Compound; Space group; Case; Theory; Result
Cu₂Ga₃; P3̄m1; uniaxially strained by +2.25% along [0001], zero transverse strain; HSE06; lowest optical phonon at the zone centre (negative if imaginary) 81.98 cm⁻¹
AgCr₃O₈; C2/m; for T = 300 K; r2SCAN+U; "median free path (heat carriers) 5.9 nm; median speed (heat carriers) 2.3 km/s; median lifetime (heat carriers) 3.2 ps"
SbP₂; C2/m; -; r2SCAN+rVV10; volume 24 Å³/atom
PbHgSe2; Pnma; -; PET-OMAD-S (machine-learned potential); energy of formation -0.3 eV/atom
Cs₂Cr₂USe₆; C2/m; for T = 300 K; r2SCAN+rVV10; "frequency below which heat is carried (50%) 30 cm-1; frequency below which heat is carried (90%) 102 cm-1"
PtAs₂(100) (Pa3̄) deposited on GeO₂(110) (P4₂/mnm); -; -; r2SCAN+rVV10; "work of separation 1.25 J/m²; shortest distance across 1.83 Å; interface dipole -1.32 eV"
ZnAl2Se2S2; C2; holes; HSE06 + SOC; "Seebeck coefficient at 300 K (doping 1e+18 per cm³) 633 μV/K; Seebeck coefficient at 300 K (doping 1e+19 per cm³) 436 μV/K; Seebeck coefficient at 300 K (doping 1e+20 per cm³) 249 μV/K; Seebeck coefficient at 300 K (doping 1e+21 per cm³) 84 μV/K"
HfIrPt₂; P4/mmm; -; r2SCAN; "interband ε2 (3 eV) 33; interband ε2 (5 eV) 13"